DFT results

Compound; Space group; Method; Result
MgMoF6; P63/mmc; r2SCAN meta-GGA; "conventional cell volume (Z = 2) 215.7 Å³; volume per atom 13.48 Å³"
cubic DyTl3; #221; r2SCAN meta-GGA; "conventional cell volume 105.1 Å³; number of formula units Z 1"
BaAl2O4; P21/m; rigid-ion Morse (force field); conventional cell volume (14 atoms) 165.4 Å³
hexagonal LuSeH; #187; HSE06 hybrid DFT; "conventional cell volume 46.73 Å³; number of formula units Z 1; volume per atom 15.58 Å³"